Computed values

| Crystal | Symmetry | System | Method | Remark | Result |
|---|---|---|---|---|---|
| ordered HfPdCuIn0.5Ga0.5 | P-4m2, No. 115 | neutral interstitial N atom, relative to the pure elements, supercell of 32 atoms | DFT-r2SCAN | - | ΔE_f -0.25 eV |
| Hf2TiTe6 | C2/m, No. 12 | - | r2SCAN+rVV10 | - | N(E_F) with SOC 0.31 per eV per atom |
| ordered Mg0.5Zn0.5SiSb1.5P0.5 | P1, No. 1 | [001] axis strained uniaxially by +1.6% | DFT-PBEsol | without LO-TO splitting | top zone-centre optical mode 419 1/cm |
| Sr2Zn2Sn3 | Cmcm | - | DFT-r2SCAN | - | N(E_F) with SOC 0.28 per eV per atom |
| amorphous InWOx (In:W = 80:20) | - | - | r2SCAN+rVV10 | a learned potential made the glass | mass density ρ_m 6.841 g/cm³; modulus of elasticity 85.933 GPa; average cation coordination number 5.567; mean bond distance 2.098 Å; formation energy E_f -1.915 eV per atom |
| GeAsP | P21 | - | r2SCAN and r2SCAN+rVV10 | - | max. polar LO freq. 375 1/cm |
| Fe3NbV2(PO4)6 | R3, No. 146 | - | r2SCAN+U | - | nearest-neighbour P–O distance 1.50 Å; nearest-neighbour Nb–O distance 1.91 Å; nearest-neighbour Fe–O distance 1.92 Å; nearest-neighbour V–O distance 2.14 Å |
| ordered Mg0.5Zn1.5Rh | P2_1/m, No. 11 | - | DFT-r2SCAN | - | CIELAB lightness L* 80; color coordinate a* -1; b* 9; C* value in CIELAB color space 9 |
| Lu2CoRu3 | R-3m, No. 166 | - | PBEsol+DMFT at 600 K with a fixed double counting, paramagnetic | - | band gap of the paramagnetic state from DMFT 0.0 eV; mass renormalisation factor within DMFT 1.37; Sommerfeld coefficient γ per formula unit from DMFT 19.7 mJ/(mol K²); highest DMFT-calculated instantaneous local moment along the quantization axis 1.55 μB; largest long-lived local moment along one axis in paramagnetic DMFT 0.45 μB |
| TiIr | Cmmm, No. 65 | +1.5% biaxial (001) strain at constant perpendicular cell length | GAM | without LO-TO splitting | top zone-centre optical mode 290 1/cm |
| Li2TlInS4 | I-4, No. 82 | - | DFT-HSE06 | - | theoretical smallest direct gap 2.58 eV; theoretical band-gap energy (incl. SOC) 2.56 eV; theoretical direct band gap with SOC 2.56 eV |
| NbCoAl2 | P4/mmm, No. 123 | - | DFT-r2SCAN | - | largest local spin moment inside an integration sphere 0.80 μB |
| HgHI | C2 | - | r2SCAN+rVV10 | - | absolute value of eQV_zz/h at the iodine nucleus 329 MHz; max. NQR freq. (I) 91.9 MHz |
| SiC2N4 | Pn-3m | Au substituting for Si, 1 in 8 | DFT-r2SCAN | - | a-axis lattice constant 6.736 Å; average bond length at the dopant site (4 nearest neighbors) 2.052 Å; ΔV_atom/V_atom 4.333 % |
| Cu3Al20Sb21 | P3 | - | HSEsol | - | net magnetic moment μ 0.00 μB per atom |
| SrCaAuBi | F-43m, No. 216 | - | DFT (LDA) | - | enthalpy of formation -0.87 eV per atom |
| Ca2Au17 | R-3m, No. 166 | - | DFT-r2SCAN | - | bulk resistivity times mean free path along the axis where the product is largest 27.1 ×10⁻¹⁶ Ω m² |
| Cs2KRhCl6 | Fm-3m, No. 225 | neutral Cl monovacancy, 40 atoms/cell | DFT-HSE06 | - | theoretical maximum bandgap in the neighbourhood of the Fermi energy 2.427 eV; theoretical energy gap between occupied and unoccupied states 2.427 eV; total magnetic moment per cell 1 μB; largest local magnetic moment (spin contribution) 0.747 μB |
| Mg3ZnO4 | Imm2 | at 12 GPa | BEEF-vdW | - | cell volume per atom 10.7 Å³ per atom |
| KHgF2 | Pm, No. 6 | - | DFT-r2SCAN | - | electron effective mass 1.20 m0 |
| Ag3ScO3 | P-1, No. 2 | - | DFT-r2SCAN | - | mass per unit volume 6.98 g/cm³; E_hull (compound itself excluded from the hull) 33 meV atom⁻¹; cohesive energy E_c 4.48 eV per atom; D(E_F) 0.14 per eV per atom |
| LiU2O6 | Pnn2, No. 34 | - | r2SCAN+U shifted to the HSE06 gap | - | zero-frequency electronic refractive index 2.12; ion-clamped dielectric constant 4.47; 589 nm refractive index 2.19; Δn(λ → ∞) 0.074; birefringence Δn at 589 nm 0.080; ν_d 20 |
| MgGeP2 | I-42d, No. 122 | C substitutional on P | r2SCAN with HSE06 band edges | - | zero-phonon transition energy for electron capture by the q = 0 defect 1.75 eV; relaxation energy for electron capture in charge state 0 0.34 eV; average phonon energy for electron capture in charge state 0 36 meV; lower-bound estimate of the Huang–Rhys parameter S for electron trapping in charge state 0 9.4; classical electron capture barrier ΔE_b (initial charge 0) 1.49 eV; emission peak energy for radiative electron capture in charge state 0 1.42 eV |
| Pb3Bi2Po2S4 | R-3m, No. 166 | - | r2SCAN+rVV10 | without spin-orbit coupling | theoretical band gap E_g 0.49 eV |